Simulation summary

La5FeAg2 [Pbam] was studied in r²SCAN, where its distance between the nearest lanthanum and iron atoms equals 2.45 angstrom and its distance between the nearest lanthanum and silver atoms equals 3.19 angstrom.
Ni2AuIn [P4/mmm] was studied in r²SCAN, where its distance between the nearest nickel and gold atoms equals 2.69 angstrom and its distance between the nearest nickel and indium atoms equals 2.69 angstrom.
CrIrPt [I4mm] was studied in r²SCAN, where its distance between the nearest chromium and iridium atoms equals 2.61 angstrom and its distance between the nearest chromium and platinum atoms equals 2.69 angstrom.
Within r²SCAN, YScZn$_{17}$ [R3m] is found to have a shortest Zn–Zn distance of 2.50 angstrom, a distance between the nearest scandium and zinc atoms of 2.97 angstrom and a distance between the nearest yttrium and zinc atoms of 3.07 angstrom.
W$_2$Ru$_5$SiB$_2$ [P4/mbm] was studied in r²SCAN, where its distance between the nearest ruthenium and boron atoms equals 2.16 angstrom, its distance between the nearest ruthenium and silicon atoms equals 2.47 angstrom and its distance between the nearest tungsten and boron atoms equals 2.54 angstrom.
CoPt [P4/nmm] was studied in r²SCAN, where its shortest Co–Co distance equals 2.41 angstrom and its distance between the nearest cobalt and platinum atoms equals 2.63 angstrom.
Within r2SCAN+U, RaV2O5 [Pmmn] is found to have a distance between the nearest vanadium and oxygen atoms of 1.65 angstrom and a distance between the nearest radium and oxygen atoms of 2.75 angstrom.
Within r2SCAN+rVV10, FrKTe$_5$ [Cm] is found to have a shortest Te–Te distance of 2.79 angstrom, a distance between the nearest potassium and tellurium atoms of 3.74 angstrom and a distance between the nearest francium and tellurium atoms of 3.79 angstrom.
CuInSeS [Cc] was studied in r²SCAN, where its distance between the nearest copper and sulfur atoms equals 2.28 angstrom, its distance between the nearest copper and selenium atoms equals 2.45 angstrom and its distance between the nearest indium and sulfur atoms equals 2.51 angstrom.
NaV(SO$_4$)$_2$ [R$\bar{3}$] was studied in r2SCAN+U, where its distance between the nearest sulfur and oxygen atoms equals 1.45 angstrom, its distance between the nearest vanadium and oxygen atoms equals 2.01 angstrom and its distance between the nearest sodium and oxygen atoms equals 2.79 angstrom.
Within r²SCAN, Pd$_2$NiAl [I4/mmm] is found to have a distance between the nearest palladium and aluminum atoms of 2.61 angstrom and a distance between the nearest palladium and nickel atoms of 2.61 angstrom.
Within r²SCAN, RbAg2Pb2F7 [Immm] is found to have a distance between the nearest lead and fluorine atoms of 2.28 angstrom, a distance between the nearest silver and fluorine atoms of 2.29 angstrom and a distance between the nearest rubidium and fluorine atoms of 2.94 angstrom.